{"compound": "orthorhombic barium niobium telluride BaNb2Te4", "space_group": "Pmm2", "method": "r2SCAN+rVV10 with independent particles and G0W0's gap", "remark": "on G0W0's gap", "limiting solar efficiency of a film 500 nm thick [%]": 10.8}